Sc5Ge3 (P63/mcm); r2SCAN; cell volume V 321.9 Å³; number of formula units Z 2